DFT results

Ga₂ZnIrSr (space group P4/mmm)
functional: r2SCAN
electronic density of states at the Fermi level N(EF): 0.58 per eV per atom

Pt₃TiZr₂GeSi₂ (space group Imm2), under +1.5% shear between [010] and [001]
functional: PBEsol
strain energy: 1.036 meV atom⁻¹
shearing stress: 1.218 GPa

Mo2CoNi6 (space group C2/m)
functional: r2SCAN
Drude plasma energy ħΩ_p: 2.32 eV
Fermi-surface rms average of vF: 1.54 ×10⁵ m/s
bulk resistivity × electron mean free path: 15.6 ×10⁻¹⁶ Ω m²
min. plasma freq.: 2.02 eV
ωp,max: 2.51 eV
resistivity × MFP along the best axis: 14.1 ×10⁻¹⁶ Ω m²

HgCu₂SiTe₂Se₂ (space group C2)
functional: r2SCAN+rVV10
modulus of rigidity (G): 24 GPa
elastic modulus: 64 GPa

Au₂BaGeSe₂S₂ (space group C2)
functional: r2SCAN+rVV10 shifted to the HSE06 gap
calculated offset of the absorption onset above the band gap: 1.02 eV
direct absorption onset at α = 10 μm⁻¹: 2.89 eV
absorption coefficient at 589 nm from direct transitions: 0.46 per μm
ideal PCE at 0.5 μm absorber thickness (direct transitions only): 13.5 %

H as an interstitial at the interface of C54-TiSi2(111) on Si(001), 1.12×10¹⁴ per cm²
functional: HSE06
remark: an idealized interface; the same calculation in r2SCAN failed its lab check
dopant segregation energy (interface minus Si bulk): -2.07 eV
E_interface − E_bulk(C54-TiSi₂) of the dopant: -0.86 eV
solution energy difference of the dopant, C54-TiSi₂ minus Si: -1.21 eV
electron barrier change due to interface doping, ΦBn(doped) − ΦBn(clean): 0.00 eV

PbTlYI₆ (space group P312)
functional: BLYP
G_Hill: 3.91 GPa
VRH Young's modulus: 10.42 GPa
elastic tensor component C11: 19.54 GPa
elastic tensor component C12: 11.07 GPa
elastic tensor component C13: 6.90 GPa

antifluorite Mg₂Si (110) with an orthorhombic Rb₂PtS₂ (011) overlayer
functional: r2SCAN+rVV10
ideal work of separation: 0.491 J m⁻²
shortest interfacial contact distance: 2.75 Å
interface dipole: -2.68 eV

In₃Pd₂Sr₂ (space group C2/m)
functional: r2SCAN
electronic density of states at the Fermi level N(EF): 0.45 per eV per atom

GaNaGeO₄ (space group I4̄)
functional: HSE06
average electron effective mass: 0.41 m0

Sr2Rh5Sn4 (space group Fmmm)
functional: r2SCAN
interband imaginary permittivity ε″ at 3 eV: 8.0
interband imaginary permittivity ε″ at 5 eV: 5.9

C11H12N4O7S (space group P1)
functional: r2SCAN+rVV10
hole effective mass at 5° from [110]: 35 m0